Simulation summary

Within r2SCAN, Ga2RuSr (No. 166) is found to have an average QTAIM charge of Sr of 1.39 e, an average QTAIM charge of Ru of -1.12 e and an average QTAIM charge of Ga of -0.13 e. Within r²SCAN+rVV10, ZrScY2Sb2 (No. 71) is found to have an average QTAIM charge of Y of 1.48 e, an average QTAIM charge of Sc of 1.15 e, an average QTAIM charge of Zr of 0.19 e and an average QTAIM charge of Sb of -2.15 e. Within r²SCAN+rVV10, La2MgS4 (Pnma) is found to have an average QTAIM charge of La of 1.97 e, an average QTAIM charge of Mg of 1.68 e and an average QTAIM charge of S of -1.41 e. filled skutterudite Os4NdSb12 was studied in r2SCAN, where its average QTAIM charge of Nd equals 1.63 e, its average QTAIM charge of Os equals -0.71 e and its average QTAIM charge of Sb equals 0.10 e. VMnMg30O32 (No. 123) was studied in r²SCAN+U, where its average QTAIM charge of Mg equals 1.74 e, its average QTAIM charge of Mn equals 1.46 e, its average QTAIM charge of V equals 1.45 e and its average QTAIM charge of O equals -1.73 e. Within r2SCAN, Au4Pd7Hf (No. 2) is found to have an average QTAIM charge of Hf of 1.92 e, an average QTAIM charge of Pd of -0.16 e and an average QTAIM charge of Au of -0.19 e. Within r2SCAN, AgNiMg5 (No. 123) is found to have an average QTAIM charge of Mg of 1.39 e, an average QTAIM charge of Ni of -4.13 e and an average QTAIM charge of Ag of -2.84 e. Within r2SCAN, HfRhPdGa (F-43m) is found to have an average QTAIM charge of Hf of 1.77 e, an average QTAIM charge of Rh of -1.13 e, an average QTAIM charge of Pd of -0.88 e and an average QTAIM charge of Ga of 0.25 e. Within r2SCAN, K3ReF8 (P63mc) is found to have an average QTAIM charge of K of 0.90 e, an average QTAIM charge of Re of 2.90 e and an average QTAIM charge of F of -0.70 e. Within r2SCAN, Au4In2Sn (R-3m) is found to have an average QTAIM charge of Au of -0.60 e, an average QTAIM charge of In of 0.81 e and an average QTAIM charge of Sn of 0.79 e. SnSO4 (Pnma) was studied in r²SCAN+rVV10, where its average QTAIM charge of Sn equals 1.60 e, its average QTAIM charge of S equals 4.06 e and its average QTAIM charge of O equals -1.42 e. Ir12RhCo3 (No. 123) was studied in r2SCAN, where its average QTAIM charge of Co equals 0.63 e, its average QTAIM charge of Rh equals 0.18 e and its average QTAIM charge of Ir equals -0.17 e. LaRuGa5 (P4/mmm) was studied in r2SCAN, where its average QTAIM charge of La equals 1.27 e, its average QTAIM charge of Ru equals -0.94 e and its average QTAIM charge of Ga equals -0.07 e. NpLa2Na3S6 (No. 12) was studied in r²SCAN+rVV10, where its average QTAIM charge of Na equals 0.86 e, its average QTAIM charge of La equals 1.90 e, its average QTAIM charge of Np equals 1.88 e and its average QTAIM charge of S equals -1.38 e. Within r2SCAN, ZnSc3O (No. 176) is found to have an average QTAIM charge of Sc of 1.33 e, an average QTAIM charge of Zn of -2.40 e and an average QTAIM charge of O of -1.52 e. Within r²SCAN+rVV10, Bi3SbS6 (No. 36) is found to have an average QTAIM charge of Bi of 1.40 e, an average QTAIM charge of Sb of 1.26 e and an average QTAIM charge of S of -0.91 e.